DFT results

Calculations on electrons in paraguanajuatite (Bi$_2$Se$_3$) with PBEsol on HSE06 bands + SOC (remark: The mobility isn't shown to be converged with the carriers' mesh of wavevectors) yield a conductivity effective mass along a at 300 K of 0.11 m0 and a m*$_{cond}$ (∥ c, 300 K) of 0.34 m0.